| Compound | Theory | Remark | Result |
|---|---|---|---|
| Al0.4375Ga0.5625As0.3125P0.6875/AlP on GaP(001) | HSE06 + SOC | - | conduction band offset E_c(second layer) − E_c(first layer) -0.355 eV; valence band offset E_v(first layer) − E_v(second layer) 0.606 eV; computed band gap E_g of the first layer 1.954 eV; computed band gap E_g of the second layer 2.204 eV |
| Cd₀.₈₁₂₅Zn₀.₁₈₇₅Se/Hg₀.₄₃₇₅Cd₀.₁₂₅Mg₀.₄₃₇₅S₀.₇₅Se₀.₂₅ heterojunction on InP(001) | HSE06 + SOC | - | conduction band offset E_c(second layer) − E_c(first layer) -0.0636 eV; valence band offset E_v(first layer) − E_v(second layer) 0.435 eV; computed band gap E_g of the first layer 1.46 eV; computed band gap E_g of the second layer 1.83 eV |
| Ge/AlAs₀.₄₃₇₅P₀.₅Sb₀.₀₆₂₅ heterojunction on Ge(110) | HSE06 + SOC | this method failed a lab check: barrier for electrons | conduction band offset E_c(second layer) − E_c(first layer) -0.121 eV |
| Al₀.₈₇₅In₀.₁₂₅N/AlN heterojunction on GaN(0001) | HSE06 + SOC | - | conduction band offset E_c(second layer) − E_c(first layer) 0.763 eV; computed band gap E_g of the first layer 4.338 eV; computed band gap E_g of the second layer 5.080 eV |
| Pb₀.₅Ba₀.₅ZrO₃/LaScO₃ heterojunction on LaScO₃(001) | a dielectric-dependent hybrid + SOC | this method failed a lab check: barrier for electrons | conduction band offset E_c(second layer) − E_c(first layer) 1.606 eV |
| In₀.₁₂₅Al₀.₀₆₂₅Ga₀.₈₁₂₅As/In₀.₁₂₅Al₀.₃₁₂₅Ga₀.₅₆₂₅As₀.₇₅P₀.₂₅ heterojunction on GaAs(001) | HSE06 + SOC | - | conduction band offset E_c(second layer) − E_c(first layer) 0.372 eV; valence band offset E_v(first layer) − E_v(second layer) 0.277 eV; computed band gap E_g of the first layer 1.19 eV; computed band gap E_g of the second layer 1.84 eV |
| Al₀.₁₂₅Ga₀.₈₇₅As₀.₅₆₂₅Sb₀.₄₃₇₅/Al₀.₂₅In₀.₇₅As heterojunction on InP(001) | HSE06 + SOC | - | conduction band offset E_c(second layer) − E_c(first layer) -0.337 eV; valence band offset E_v(first layer) − E_v(second layer) 0.372 eV; computed band gap E_g of the first layer 0.843 eV; computed band gap E_g of the second layer 0.878 eV |
| InP/GaSb₀.₅₆₂₅As₀.₄₃₇₅ heterojunction on InP(110) | HSE06 + SOC | - | conduction band offset E_c(second layer) − E_c(first layer) 0.201 eV; valence band offset E_v(first layer) − E_v(second layer) -0.890 eV; computed band gap E_g of the first layer 1.384 eV; computed band gap E_g of the second layer 0.695 eV |
| In0.75Al0.25P/In0.625Ga0.375As0.1875P0.8125 on AlP0.5625Sb0.4375(001) | HSE06 + SOC | - | conduction band offset E_c(second layer) − E_c(first layer) -0.290 eV; valence band offset E_v(first layer) − E_v(second layer) -0.246 eV; computed band gap E_g of the first layer 1.967 eV; computed band gap E_g of the second layer 1.431 eV |
| β-Ga1.5Al0.5O3/β-AlGa0.75In0.25O3 heterojunction on β-AlGa0.75In0.25O3(001) | a dielectric-dependent hybrid + SOC | - | conduction band offset E_c(second layer) − E_c(first layer) 0.149 eV; computed band gap E_g of the first layer 5.475 eV; computed band gap E_g of the second layer 5.753 eV |
| Ge/Al₀.₆₈₇₅Ga₀.₃₁₂₅P₀.₈₁₂₅Sb₀.₁₈₇₅ heterojunction on Ge(110) | HSE06 + SOC | this method failed a lab check: barrier for electrons | conduction band offset E_c(second layer) − E_c(first layer) -0.049 eV |
| Sr₀.₅Ba₀.₅HfO₃/KNb₀.₅Ta₀.₅O₃ heterojunction on SrSnO₃(001) | a dielectric-dependent hybrid + SOC | this method failed a lab check: barrier for electrons | conduction band offset E_c(second layer) − E_c(first layer) -2.39 eV |
| Al₀.₄₃₇₅Ga₀.₅₆₂₅As₀.₄₃₇₅Sb₀.₅₆₂₅/Al₀.₅In₀.₅As heterojunction on InP(001) | HSE06 + SOC | - | conduction band offset E_c(second layer) − E_c(first layer) -0.420 eV; valence band offset E_v(first layer) − E_v(second layer) 0.565 eV; computed band gap E_g of the first layer 1.284 eV; computed band gap E_g of the second layer 1.429 eV |
| PbSnO3/NaNbO3 on GdScO3(001) | a dielectric-dependent hybrid + SOC | this method failed a lab check: barrier for electrons | conduction band offset E_c(second layer) − E_c(first layer) -0.440 eV |
| Ba₀.₅Ca₀.₅Zr₀.₇₅Sn₀.₂₅O₃/SrTi₀.₇₅Hf₀.₂₅O₃ heterojunction on LaScO₃(001) | a dielectric-dependent hybrid + SOC | this method failed a lab check: barrier for electrons | conduction band offset E_c(second layer) − E_c(first layer) -1.77 eV |
| GaAs0.4375Sb0.5625/In0.5Al0.125Ga0.375As on InP(001) | HSE06 + SOC | - | conduction band offset E_c(second layer) − E_c(first layer) -0.383 eV; valence band offset E_v(first layer) − E_v(second layer) 0.515 eV; computed band gap E_g of the first layer 0.693 eV; computed band gap E_g of the second layer 0.825 eV |
| Y0.5La0.5LuO3/LaIn0.25Sc0.75O3 heterojunction on LaIn0.25Sc0.75O3(001) | a dielectric-dependent hybrid + SOC | this method failed a lab check: barrier for electrons | conduction band offset E_c(second layer) − E_c(first layer) -0.485 eV |
| AlSb₀.₃₁₂₅As₀.₆₈₇₅/Ga₀.₀₆₂₅Al₀.₉₃₇₅P heterojunction on GaAs(110) | HSE06 + SOC | - | conduction band offset E_c(second layer) − E_c(first layer) -0.0499 eV; valence band offset E_v(first layer) − E_v(second layer) 0.943 eV; computed band gap E_g of the first layer 1.14 eV; computed band gap E_g of the second layer 2.03 eV |
| Si₀.₂₁₈₇₅Ge₀.₇₅Sn₀.₀₃₁₂₅/Ge heterojunction on Ge(110) | HSE06 + SOC | - | conduction band offset E_c(second layer) − E_c(first layer) -0.014 eV; valence band offset E_v(first layer) − E_v(second layer) -0.123 eV; computed band gap E_g of the first layer 0.853 eV; computed band gap E_g of the second layer 0.716 eV |
| Al0.5625Ga0.4375As/AlAs on In0.5Al0.5P(001) | HSE06 + SOC | - | conduction band offset E_c(second layer) − E_c(first layer) -0.219 eV; valence band offset E_v(first layer) − E_v(second layer) 0.265 eV; computed band gap E_g of the first layer 1.933 eV; computed band gap E_g of the second layer 1.979 eV |
| In₀.₄₃₇₅Al₀.₅₆₂₅As₀.₈₇₅P₀.₁₂₅/MgS₀.₅₆₂₅Se₀.₁₂₅Te₀.₃₁₂₅ heterojunction on InP(110) | HSE06 + SOC | this method failed a lab check: barrier for electrons | conduction band offset E_c(second layer) − E_c(first layer) 0.376 eV |
| Zn₀.₃₁₂₅Mg₀.₆₈₇₅Se₀.₈₇₅Te₀.₁₂₅/Mg₀.₀₆₂₅Cd₀.₉₃₇₅S heterojunction on InP(110) | HSE06 + SOC | - | conduction band offset E_c(second layer) − E_c(first layer) -0.903 eV; valence band offset E_v(first layer) − E_v(second layer) 0.372 eV; computed band gap E_g of the first layer 2.720 eV; computed band gap E_g of the second layer 2.189 eV |
| Ga₀.₈₁₂₅In₀.₁₈₇₅Sb/Ga₀.₈₁₂₅Al₀.₁₈₇₅Sb heterojunction on InAs(001) | HSE06 + SOC | - | conduction band offset E_c(second layer) − E_c(first layer) 0.222 eV; valence band offset E_v(first layer) − E_v(second layer) 0.150 eV; computed band gap E_g of the first layer 0.439 eV; computed band gap E_g of the second layer 0.810 eV |
| GaAs/In0.25Al0.3125Ga0.4375P on GaAs(001) | HSE06 + SOC | - | conduction band offset E_c(second layer) − E_c(first layer) 0.138 eV; valence band offset E_v(first layer) − E_v(second layer) 0.541 eV; computed band gap E_g of the first layer 1.30 eV; computed band gap E_g of the second layer 1.98 eV |